Simulation summary

Dy5Mo2O12 [C2/m] | r2SCAN meta-GGA (remark: 4f moments left out; the magnetic order is undecided) | magnetization M 0.05 μB/atom